Simulation summary

Formula & Method & Remark & Vibrational entropy at 300 K [k_B per atom] & E$_{ZPE}$ [meV atom⁻¹] \\
\hline
amorphous In65Ge22Zn13 oxide & r²SCAN+rVV10 & a learned potential made the glass & 2.60 & 64.5 \\
a-Ge$_3$Se$_2$S$_5$ & r²SCAN+rVV10 & a learned potential made the glass & 3.97 & 39.1 \\
a-Si–Ca–O–N (35.3 at.% Si, 5.7 at.% Ca, 24.2 at.% O and 34.8 at.% N) & r²SCAN+rVV10 & a learned potential made the glass & 1.50 & 104 \\
amorphous In47Sn30Zr23 oxide & r²SCAN+rVV10 & a learned potential made the glass & 2.50 & 64.6 \\
a-Hf–Al–Zr–O–N (26.5 at.% Hf, 8.3 at.% Al, 3 at.% Zr, 43.5 at.% O and 18.7 at.% N) & r²SCAN+rVV10 & a learned potential made the glass & 2.29 & 72.2 \\
a-SbS (atomic ratio Sb:S = 27:73) & r²SCAN+rVV10 & a learned potential made the glass & 4.25 & 35.9 \\
a-Si–B–Zr–O (21.1 at.% Si, 11.3 at.% B, 2.8 at.% Zr and 64.8 at.% O) & r²SCAN+rVV10 & a learned potential made the glass & 1.76 & 109 \\
amorphous Sn52Ge30In18 oxide & r²SCAN+rVV10 & a learned potential made the glass & 2.35 & 71.0 \\
amorphous Co73Hf20Zr7 & r2SCAN & a learned potential made the glass & 4.05 & 31.4 \\
an amorphous solid of 40.0% P2O5, 20.0% Al2O3, 35.0% Na2O, 5.0% K2O by moles & r²SCAN+rVV10 & a learned potential made the glass & 2.19 & 89.4 \\
a-SiC$_{0.887}$ (mass density 2.259 g cm⁻³) & r²SCAN+rVV10 & a learned potential made the glass & 1.50 & 91.9 \\
a-Hf–Si–O–N (27.9 at.% Hf, 10.3 at.% Si, 32.1 at.% O and 29.6 at.% N) & r²SCAN+rVV10 & a learned potential made the glass & 2.24 & 78.4 \\